Computed values

formula & symmetry & theory & remark & result \\
\hline
Ir2LiH6 & Fm-3m, no. 225 & r²SCAN & - & cell volume V (36 atoms) 308.5 Å³ \\
ZrSiO4 & F-43m, no. 216 & LDA & - & unit cell volume 547.3 Å³; number of atoms in the cell 24 \\
In2NiSn & P3m1, no. 156 & PET-OMat-S (machine-learned potential) & - & unit cell volume 91.73 Å³; number of atoms in the cell 4; volume per atom 22.93 Å³ \\
AgCaBa4 & P4/mmm, no. 123 & PET-OMAD-S (machine-learned potential) & - & conventional cell volume (Z = 1) 278.5 Å³ \\
ScLaZnIn & F-43m & r²SCAN & - & volume of the unit cell (Z = 4) 399.7 Å³; volume per atom 24.98 Å³ \\
cubic BaZrO3 & Pm-3m & r2SCAN+D3(BJ)-ATM & - & cell volume (Z = 1) 73.91 Å³ \\
Ba2FeNbO6 & P4/mmm & MACE-MPA-0 (machine-learned potential) & not the ground state & volume of the conventional unit cell 139.8 Å³; number of atoms in the cell 10 \\
Ra3MoN4 & Pbca & r²SCAN & - & unit cell volume (64 atoms) 1482 Å³; volume per atom 23.15 Å³ \\
1T-PtSe2 & P-3m1, no. 164 & r2SCAN+rVV10 & - & unit cell volume (Z = 1) 63.48 Å³ \\
Sb6TeSe3 & Pm, no. 6 & SOGGA & - & unit cell volume 273.3 Å³; number of atoms in the cell 10 \\
LaSbS2Br2 & P2_1/c, no. 14 & r2SCAN+D4 & - & conventional cell volume (Z = 8) 1374 Å³; volume per atom 28.63 Å³ \\
Al3InAsSb3 & R3m, no. 160 & r²SCAN & - & unit cell volume (hexagonal axes, 24 atoms) 698.4 Å³ \\
Sc3Hf2N4 & R-3m & GGA-PBEsol & - & volume of the conventional unit cell (hexagonal axes) 341.7 Å³; number of formula units Z 3 \\
AuLaSb & P6_3mc, no. 186 & AM05 & - & unit cell volume (Z = 2) 158.8 Å³; volume per atom 26.46 Å³ \\
VRbBr3 & P6_3/mmc, no. 194 & PET-OMat-S (machine-learned potential) & - & unit cell volume 324.6 Å³; number of atoms in the cell 10 \\
MnPb4Se2Te3 & I4mm, no. 107 & r2SCAN+rVV10 & not the ground state & volume of the conventional unit cell 607.9 Å³; number of formula units Z 2 \\